First-principles data

With a learned potential, harmonic, on a structure that the potential relaxed and DFT didn't, we obtain for Na3BiO4 (space group P2/c) a ratio of the lowest phonon gap's upper edge to its lower (1 if there is no gap) by a learned potential of 1, a zero-point energy by a learned potential of 54.8 meV per atom and a vibrational entropy at 298 K by a learned potential of 178.4 J/(mol K).